Simulation summary

- FeCoPtNi in Pmmm, orthorhombic: DFT (PBEsol) total spin moment 5.55 μB/formula unit
- TlBSe3 in Cc: HSEsol total spin moment 0.00 μB/formula unit
- Mo5N6 in P6_3/mcm, hexagonal: DFT (r2SCAN) total spin moment 0.00 μB/formula unit
- α-ZrNI in Pmmn, orthorhombic: rev-vdW-DF2 magnetic moment per formula unit 0.00 μB
- Bi2GeSb2Te4 in P-3m1, trigonal: r²SCAN+D4 magnetic moment 0.00 μB per formula unit
- Na9RhSi6O18 in Pc: r²SCAN+rVV10 total magnetic moment per formula unit 0.00 μ_B
- Rb2Pt3PuO12 in R-3m: DFT (r2SCAN) total spin moment 4.00 μB/formula unit
- UPSe in P4/nmm, tetragonal: PBEsol+U net magnetisation 2.14 μB per formula unit
- CsErS4 in P4/nbm, tetragonal: HSE06+D3(BJ)-ATM (remark: not the ground state) total magnetic moment 3.0 μB/formula unit
- Fe5Al3 in Cmmm, orthorhombic: PBEsol+SOC net moment per formula unit 3.36 μB
- W4Ir4B in C2/m, monoclinic: DFT (PBE) net magnetic moment 0.00 μB/formula unit
- KBa2CrMo2O9 in P-3m1: DFT (r2SCAN) net magnetisation 1.00 μB per formula unit
- V2B5 in R-3m, rhombohedral: DFT (r2SCAN) total magnetic moment 0.00 μB per formula unit
- Ac3Au3As4 in I-43d, cubic: DFT (r2SCAN) total magnetic moment 0.00 μB/formula unit
- Ag2FeBr4 in Cmmm, orthorhombic: DFT (LDA) (remark: another spin order may be lower) net magnetisation 4.00 μB per formula unit
- Tl5NpS5 in P-1, triclinic: r²SCAN+rVV10 net magnetic moment 0.00 μB per formula unit
- Fe2Pt3Ni3 in Pmmm, orthorhombic: DFT (r2SCAN) magnetic moment per formula unit 10.20 μB
- W3NiP4 in R3m: DFT (r2SCAN) magnetic moment 0.00 μB/formula unit
- Sc2(CN2)3 in C2/m: DFT (r2SCAN) net magnetisation 0.00 μB per formula unit
- ScMoO2 in P-1, triclinic: DFT (r2SCAN) magnetic moment per formula unit 0.00 μB
- Sr7Pd8AuF48 in P-1: hybrid DFT (HSE06) (remark: the magnetic order is undecided) total magnetic moment 1.00 μB/formula unit
- CsPb2F5 in P-3m1, trigonal: r²SCAN+rVV10 net magnetic moment 0.00 μB/formula unit
- KBa8Cu8P8 in P2/m: r²SCAN+rVV10 total magnetic moment 0.00 μB per formula unit
- YF3 in P6_3/mmc, hexagonal: DFT (r2SCAN) magnetic moment per formula unit 0.00 μB
- Rh4GeTe3 in Cmcm: DFT (r2SCAN) net magnetic moment 0.00 μB/formula unit
- Li3Al3SiCl16 in P-43n, cubic: DFT (r2SCAN) total magnetic moment per formula unit 0.00 μ_B
- IrCu in Pm-3m: DFT (LDA) total spin moment 0.00 μB/formula unit
- NaSr2Co8Al6Si2 in P4/mmm: DFT (r2SCAN) (remark: the magnetic order is undecided) magnetic moment per formula unit 0.15 μB
- Cr4Co3AgO12 in Im-3: PBE+U (remark: another spin order may be lower) magnetic moment 4.0 μB per formula unit
- Hf3Sn in P63/mmc: DFT (r2SCAN) total magnetic moment 0.00 μB/formula unit
- L12 HfRh3: DFT (PBE) net magnetic moment 0.00 μB per formula unit
- K2YV5O15 in Cmmm, orthorhombic: PBE+U total spin moment per formula unit 0.00 μB